Q: What does DFT-r2SCAN give for Ti3ZnCN (P-3m1)?
A: The modulus of rigidity is 115 GPa, the Young's modulus is 279 GPa, the ν is 0.22, the mass per unit volume is 5.33 g/cm3, the bulk modulus under hydrostatic loading is 163 GPa and the elastic anisotropy (universal index) is 0.16.

Q: What does DFT-r2SCAN give for Li2CrO3 (C2/m)?
A: The modulus of rigidity is 94 GPa and the Young's modulus is 228 GPa.

Task: estimate the DFT-r2SCAN result for YCoAl4 (Cmcm).
Answer: modulus of rigidity 66.7 GPa, Young's modulus 164 GPa, ν 0.23, mass per unit volume 4.16 g/cm3, bulk modulus under hydrostatic loading 99.5 GPa and elastic anisotropy (universal index) 0.27

Task: estimate the r2SCAN+D4 result for Bi2O2(TeO3) (Aem2).
Answer: modulus of rigidity 30 GPa and Young's modulus 75 GPa

Task: estimate the DFT-r2SCAN result for ZrTi2Ni4As4 (Pm).
Answer: modulus of rigidity 73.2 GPa, Young's modulus 189 GPa, ν 0.29, mass per unit volume 7.25 g/cm3, bulk modulus under hydrostatic loading 147 GPa and elastic anisotropy (universal index) 0.08

Q: What does DFT-r2SCAN give for LaRhSi (P2_13)?
A: The modulus of rigidity is 19.2 GPa, the Young's modulus is 54.3 GPa, the ν is 0.41, the mass per unit volume is 6.86 g/cm3, the bulk modulus under hydrostatic loading is 106 GPa and the elastic anisotropy (universal index) is 0.84.

Task: estimate the DFT-r2SCAN result for MnCuAl2 (P4/mmm).
Answer: modulus of rigidity 66.4 GPa, ν 0.26, mass per unit volume 5.39 g/cm3, bulk modulus under hydrostatic loading 116 GPa and elastic anisotropy (universal index) 2.1

Task: estimate the r2SCAN+rVV10 result for C5H8ClN3 (C2/m).
Answer: modulus of rigidity 5.5 GPa, Young's modulus 14.9 GPa, ν 0.35, mass per unit volume 1.51 g/cm3, bulk modulus under hydrostatic loading 14.6 GPa and elastic anisotropy (universal index) 2.3